Calculated properties

formula; symmetry; functional; DOS within ~0.2 eV of E_F [states/eV per atom]; G_H [GPa]; VRH Young's modulus [GPa]; elastic stiffness constant C11 [GPa]; elastic stiffness constant C12 [GPa]; elastic stiffness constant C13 [GPa]
Cd1 Si2 Sr1 Zn2; P-3m1, no. 164; DFT-PBEsol; 0.230; 15.05; 41.74; 136.4; 52.34; 39.15